First-principles data

Sc₂NiAl (space group Pmm2) / r2SCAN / energy above the convex hull: 90 meV per atom / cohesive energy of the solid: 4.50 eV atom⁻¹ / DOS at the Fermi level: 0.43 per eV per atom / bare electronic specific heat coefficient γ: 4.04 mJ/(mol K²) / density: 4.11 g/cm^3
NiCu₃Zn₄ (space group P4/mmm) / r2SCAN / energy above the convex hull: 9 meV per atom / cohesive energy of the solid: 2.91 eV atom⁻¹ / DOS at the Fermi level: 0.30 per eV per atom / bare electronic specific heat coefficient γ: 5.60 mJ/(mol K²) / density: 8.66 g/cm^3
Sc3MgC (space group Pmmm) / r2SCAN / energy above the convex hull: 29 meV per atom / cohesive energy of the solid: 4.65 eV atom⁻¹ / DOS at the Fermi level: 0.45 per eV per atom / bare electronic specific heat coefficient γ: 5.25 mJ/(mol K²) / density: 2.83 g/cm^3
CaMgAu₂Al (space group I4̄m2) / r2SCAN / energy above the convex hull: 34 meV per atom / cohesive energy of the solid: 3.51 eV atom⁻¹ / DOS at the Fermi level: 0.49 per eV per atom / bare electronic specific heat coefficient γ: 5.75 mJ/(mol K²) / density: 7.62 g/cm^3 / DFT+SOC formation energy: -0.685 eV atom⁻¹
CoGeRuO6 (space group P-31c) / r2SCAN+U / energy above the convex hull: 99 meV per atom / DOS at the Fermi level: 0.35 per eV per atom / bare electronic specific heat coefficient γ: 7.56 mJ/(mol K²) / density: 5.94 g/cm^3
YFeGe2 (space group P21/m) / r2SCAN / energy above the convex hull: 81 meV per atom / cohesive energy of the solid: 4.61 eV atom⁻¹ / DOS at the Fermi level: 0.49 per eV per atom / bare electronic specific heat coefficient γ: 4.60 mJ/(mol K²) / density: 6.59 g/cm^3
SrAuSi₃ (space group I4mm) / r2SCAN / energy above the convex hull: 77 meV per atom / cohesive energy of the solid: 4.22 eV atom⁻¹ / DOS at the Fermi level: 0.24 per eV per atom / bare electronic specific heat coefficient γ: 2.85 mJ/(mol K²) / density: 6.31 g/cm^3 / DFT+SOC formation energy: -0.398 eV atom⁻¹; vs experimental value: Sommerfeld coefficient = 6 mJ/(mol K²) (BaNiSn3 type, polycrystal, specific heat)
TiVPt₂ (space group P4/mmm) / r2SCAN / energy above the convex hull: 0.0 meV per atom / cohesive energy of the solid: 6.03 eV atom⁻¹ / DOS at the Fermi level: 0.51 per eV per atom / bare electronic specific heat coefficient γ: 4.80 mJ/(mol K²) / density: 13.66 g/cm^3 / DFT+SOC formation energy: -0.842 eV atom⁻¹